Computed values

At the r²SCAN level, the Mn₅Co (110) surface in Cmmm (a half-occupied layer of Mn termination above Mn, Mn and Co) shows a magnetization integrated within the sphere around each topmost Mn atom of 4.06 Bohr magnetons and a magnetization integrated within the sphere around each topmost Co atom of 1.64 Bohr magnetons.
At the r²SCAN level, Zr₂Ti₃In₃ in Immm shows a single-crystal elastic constant C11 of 125 GPa, a single-crystal elastic constant C12 of 84.1 GPa, a single-crystal elastic constant C13 of 82.2 GPa, a single-crystal elastic constant C22 of 130 GPa, a single-crystal elastic constant C23 of 67.2 GPa and a single-crystal elastic constant C33 of 155 GPa.
According to r²SCAN, LaPd₆ThSe₄S₄ in P2/m has a density of 7.34 g/cc, a signed distance to the hull of all other phases (positive above) of 13 meV per atom, an E_coh of 4.58 eV/atom and an electronic DOS g(EF) of 0.24 per eV per atom.
At the r2SCAN+rVV10 with HSE06 band edges level, Nb on Sn's site in 2H-SnS2 in P-3m1 shows a (0/1+) charge transition level above the VBM of 1.37 eV, a (0/1+) charge transition level below the CBM of 0.94 eV, a (1-/0) charge transition level above the VBM of 2.04 eV and a (1-/0) charge transition level below the CBM of 0.28 eV.
At the r2SCAN+rVV10 with HSE06 band edges level, Sc₂Se₃(001) on a GaSb(110) substrate shows a valence band lineup (Sc₂Se₃ measured from GaSb) of -1.10 eV and a conduction band lineup (Sc₂Se₃ measured from GaSb) of -0.46 eV.
According to r2SCAN+rVV10, HgGe₂S₂ in R3̄m has a distance between the nearest germanium and sulfur atoms of 2.41 Å and a nearest-neighbour Hg–Hg distance of 3.58 Å.
At the r2SCAN+rVV10 level, C₁₀H₈N₂O₂S in P1̄ shows a conduction-band effective mass at 5° from [110] of 3.6 m_0, a conduction-band effective mass at 10° from [11̄0] of 13 m_0 and an electron effective mass at 2° from the normal to the ab plane of 48 m_0.
At the r²SCAN level, RhPdZnSn in I4̄m2 (remark: metallic, and in good metals electrons carry most of the heat) shows a B/G of 4.36, a longitudinal elastic wave velocity (vl) of 4.53 km/s, a transverse wave speed cT of 1.90 km/s, a mean sound velocity vm of 2.15 km/s, a Debye temperature of 257 K and a lower limit of lattice thermal conductivity of 0.75 W/m·K.
According to r2SCAN+rVV10, Hf₃SeS₄Te in P1 (remark: doubtful: it includes the strain energy of another functional's geometry) has a mixing energy relative to Hf₃Se₅Te and Hf₃S₅Te in the R3 structure of -0.084 meV per atom.
According to HSE, a Zn-on-Al antisite in ZnAl₂O₄ spinel (remark: further charges may be stable) has a ZPL position for electron capture by a center of charge 0 of 4.92 eV, a Franck-Condon shift dFC for capture of an electron by a center of charge 0 of 0.76 eV, a mean phonon energy ħω for electron capture at q = 0 of 79 meV, a S (Huang–Rhys, lower bound) for e⁻ capture at q = 0 of 9.7, a configuration-coordinate crossing-point barrier for electron capture by the 0 charge state of 5.66 eV and a PL band maximum ħω_max for radiative capture of a CBM electron in charge state 0 of 4.16 eV.
At the HSE level, Hf substituting for Si next to B substituting for Si in alpha-quartz SiO₂ in P3₂21 (remark: the host may rearrange around B_Si–Hf_Si(+1); shallow levels aren't counted) shows a highest stable q of 1 e.
At the r²SCAN level, Mg₃BN₃ in P6₃/m (under 12 GPa pressure) shows a relative change in volume ΔV/V0 of -6.877 %.
According to r2SCAN+D3(BJ), ordered HfSe₁.₇₅Te₀.₂₅ in P3m1 (biaxial ε∥ = -4.5%, (0001) plane) has a calculated band gap of 0.00 eV.
At the TM level, Ti₆CuAl₅ in Cmmm shows a density of electronic states g(E) within roughly 0.4 eV on either side of the Fermi level of 0.911 states/eV per atom.
At the r2SCAN+rVV10 with HSE06 band edges level, SrMg₂Bi₂(101̄1) on a B(101̄1) substrate shows a conduction band lineup (SrMg₂Bi₂ measured from B) of -1.48 eV.
According to r2SCAN+U, RbNiAsF₆ in P3 has a Rb-site Vzz of -5.04 ×10²¹ V/m², a (Vxx − Vyy)/Vzz at the Rb site of 0.00, a magnitude of the Rb quadrupole coupling constant of 16.3 MHz, a max. NQR freq. (Rb) of 8.14 MHz, a Ni-site Vzz of 0.96 ×10²¹ V/m² and a (Vxx − Vyy)/Vzz at the Ni site of 0.01.
At the r²SCAN level, Y₈C₃N in R3̄m shows a maximum atomic magnetic moment μ_max of 0.04 Bohr magnetons, a magnetization of 0.06 T and an absolute DOS spin polarization at EF of 2 %.
At the r²SCAN level, VAg₃Au₁₂ in P4/mmm shows a calculated band-gap energy (incl. SOC) of 0.00 eV.
At the r²SCAN level, Sr₂Pd₄PtGe₃ in P4̄m2 shows a Bader volume averaged over Sr sites of 17.9 Å³, a Bader volume averaged over Pd sites of 20.9 Å³, a Bader volume averaged over Pt sites of 23.1 Å³ and a Bader volume averaged over Ge sites of 18.5 Å³.
According to r²SCAN, MgGaAlGe in R3m has a wavelength of the dip in reflectivity of 540 nm and a reflectance at the dip of 45 %.
At the r²SCAN level, FeNi₃Pd₄ in C2/m shows a site-resolved magnetic moment (Fe) of 3.42 Bohr magnetons.
At the r²SCAN level, CaMgSn₂O₆ in Imm2 (remark: doubtful: the cell and its end members may not have kept one structure) shows a mixing energy relative to CaSnO₃ and MgSnO₃ in the Imma structure of 14.77 meV per atom.
At the r2SCAN+rVV10 level, LiBr(110) on top of BiO₂(100) shows a separation work of 0.196 J m-2, a shortest interatomic distance across the interface of 3.26 Å and an interface dipole of -0.0275 eV.
At the r2SCAN+U level, Fe₄Ta₂O₉ in Cc shows a VB effective density of states at 300 K of 1.1e+21 cm⁻³, an energy separation to the next valence band of the same spin of 0.00 eV and an absolute VBM↑–VBM↓ separation of 0.03 eV.